| formula | space group | system | theory | remark | result |
|---|---|---|---|---|---|
| orthorhombic RhRu3Y4 | Pmmm, no. 47 | - | DFT (r2SCAN) | - | wavelength of the dip in R(λ) 420 nm; dip reflectivity R_dip 35 % |
| orthorhombic NiGe(001)/cubic Li2Se(111) | - | - | r²SCAN+rVV10 | - | shortest film–substrate distance 2.54 Å; interface dipole 1.47 eV |
| rhombohedral ordered Mg0.4Hg0.6S0.8Te0.2 | R3m, no. 160 | - | DFT (r2SCAN) | - | lowest q = 0 optical phonon frequency ν_opt (minus sign if imaginary) 19.39 1/cm |
| hexagonal SnCuHo3S7 | P6_3, no. 173 | - | hybrid DFT (HSE06) | - | optical permittivity ε_opt 6.70; optical index n 2.59; birefringence δ 0.005; reflectivity below the band gap 0.196; electronic part of the polarisability (αel) 39.5 Å³ per formula unit |
| tetragonal ordered ZnSn0.5Ge0.5P2 | I-4, no. 82 | - | DFT (r2SCAN) | - | shortest Ge–P distance 2.34 Å; shortest Zn–P distance 2.36 Å; shortest Sn–P distance 2.51 Å |
| monoclinic WNiYNaO6 | P2_1, no. 4 | - | r²SCAN+U and HSE06 | - | stiffness coefficient c44 74.2 GPa; stiffness coefficient c55 70.2 GPa; stiffness coefficient c66 78.2 GPa; stiffness coefficient c15 4.7 GPa; stiffness coefficient c25 -2.4 GPa; stiffness coefficient c35 11.6 GPa |
| Pd5Au2Sn | I4/mmm | (112) surface | DFT (r2SCAN) | - | workfunction 4.88 eV |
| triclinic ordered Ge0.1875Si0.8125 | P1, no. 1 | - | DFT (r2SCAN) | signs depend on the cell's orientation | second-harmonic generation coefficient d33 -0.51 pm/V; second-harmonic generation coefficient d22 -0.48 pm/V; second-harmonic generation coefficient d16 -0.24 pm/V; second-harmonic generation coefficient d31 -0.10 pm/V; second-harmonic generation coefficient d23 -0.09 pm/V; second-harmonic generation coefficient d14 -0.08 pm/V |
| monoclinic Ba3B2Se6 | C2/m, no. 12 | - | r²SCAN+rVV10 | - | stiffness coefficient c11 34.6 GPa; stiffness coefficient c12 21.0 GPa; stiffness coefficient c13 18.3 GPa; stiffness coefficient c22 68.4 GPa; stiffness coefficient c23 18.1 GPa; stiffness coefficient c33 62.7 GPa |
| orthorhombic BiNi6Sb | Cmmm, no. 65 | - | PET-OMat-S (machine-learned potential) | - | lowest q = 0 optical phonon frequency ν_opt (minus sign if imaginary) 57.79 1/cm |
| trigonal IrFeLaO6 | P312, no. 149 | - | hybrid DFT (HSE06) | - | computed direct gap Eg^dir 1.54 eV |
| orthorhombic Sc5Ge2Bi2 | Cmce, no. 64 | - | DFT (r2SCAN) | - | r2SCAN product λ⟨ω²⟩ of EPC constant and mean square phonon frequency 92 meV²; r2SCAN logarithmically averaged phonon energy ħω_log 17.8 meV |
| CrP2S7 | C2 | at 300 K | r²SCAN+rVV10 | - | cubic-to-harmonic force ratio in percent at classical thermal displacements 18; percent 4-phonon contribution to τ⁻¹ of heat-carrying phonons 34; Wigner coherence term as a percentage of total κL 19 |
| glassy ZrO2-Al2O3-HfO2 (16.3 mol% Al2O3 and 14 mol% HfO2, balance ZrO2) | - | - | r²SCAN+rVV10 | a learned potential made the glass | gravimetric density 5.561 g/cm³; Young's modulus (Y) 143.656 GPa; cation coordination number (mean) 6.075; bond length (mean) 2.061 Å; formation energy per atom -3.558 eV atom⁻¹ |
| LiV3O3F7 | P1 | - | r²SCAN+U | - | B0 44 GPa |
| tetragonal USiS | P4/nmm, no. 129 | (100) slab, 7.4 Å thin film | DFT (r2SCAN) | - | magnetic moment 0.67 μB per atom |
| ilmenite-type SnCaO3 | - | Li_Ca center, optimal growth conditions for forming the defect | r²SCAN with HSE06 band edges | - | formation energy at the VBM for charge state +1 1.84 eV; formation energy at the VBM for charge state 0 1.94 eV; formation energy at the VBM for charge state -1 3.22 eV |
| Bi2Se2S | Pnma | interstitial H | DD-RSH-CAM | further charges may be stable | (+1/-1) level relative to the valence band maximum 1.45 eV; (+1/-1) level's depth below the conduction band minimum 0.02 eV |
| tetragonal Mn6ScCa2Si6 | I4/mmm, no. 139 | - | DFT (r2SCAN) | - | closest Si–Si contact distance 2.31 Å; shortest Mn–Si distance 2.43 Å; shortest Sc–Si distance 3.07 Å; shortest Ca–Si distance 3.09 Å |
| tetragonal Cu2Pt9Pd | P4/mmm, no. 123 | - | DFT (r2SCAN) | - | Pd 4d PDOS per atom integrated over occupied states 9.3; barycentre of the filled part of the Pd 4d band referenced to the Fermi energy -2.80 eV; Pt 5d PDOS per atom integrated over occupied states 9.0; barycentre of the filled part of the Pt 5d band referenced to the Fermi energy -3.37 eV; Cu 3d PDOS per atom integrated over occupied states 9.7; barycentre of the filled part of the Cu 3d band referenced to the Fermi energy -2.20 eV |
| orthorhombic Rh2O3(100)/orthorhombic antiperovskite Ba3GeO(010) | - | - | r²SCAN+rVV10 | - | work of separation 2.34 J m-2; shortest film–substrate distance 2.08 Å |
| monoclinic LaCa2BaTe4 | P2/m, no. 10 | - | r²SCAN+rVV10 | - | shear modulus 24.5 GPa; Young's modulus (Y) 61.7 GPa; transverse contraction ratio 0.26; volumetric mass density 5.18 g/cm³; bulk modulus (K) 42.9 GPa; universal anisotropic index 1.6 |
| orthorhombic InZn2PN4 | Pmn2_1, no. 31 | - | DFT (r2SCAN) | - | conduction-band Fröhlich electron–phonon coupling constant 0.640; electron-polaron binding energy Eb 51 meV; polaron mass for electrons 0.30 mₑ; average ħω_LO 79 meV |
| CsSrTaS4 | P21/m | - | r²SCAN+rVV10 | - | Cs 5p PDOS per atom integrated over occupied states 6.0; Cs 5p-band center vs. VBM (occupied states) -7.17 eV; Ta 5d PDOS per atom integrated over occupied states 3.7; S 3p PDOS per atom integrated over occupied states 4.8; S 3p-band center vs. VBM (occupied states) -1.55 eV |